Calculated properties

Within r2SCAN+rVV10, the (10-10) surface of BaIn2BiSb (P-3m1) is found to have a surface ionization potential of 3.64 eV. The Al–vacancy complex (Al_Zn–V_O) in wurtzite zinc monoxide was studied in HSE06 hybrid DFT, where its trap level E_t − E_v (3+/+) equals 1.63 eV and its trap depth E_c − E_t (3+/+) equals 0.91 eV. Ac₄Ti₄O₁₁ (#6) was studied in r2SCAN+U, where its magnitude of the Ti spin magnetic moment with spin-orbit coupling equals 0.66 Bohr magnetons. Within r2SCAN+rVV10 shifted to the HSE06 gap, Ba2Bi2S5 (C2/m) is found to have a calculated offset of the absorption onset above the band gap of 0.17 eV, an E_onset (direct absorption, α = 10/μm) of 2.28 eV, a direct-transition absorption coefficient α(589 nm) of 0.36 per μm and a limiting efficiency of a 0.5-micrometre-thick solar cell based on the direct absorption spectrum of 18.3 %.